## CoHfF6 in R-3
r2SCAN+U results
remark: without LO-TO splitting
ω_max(Γ): 651 cm-1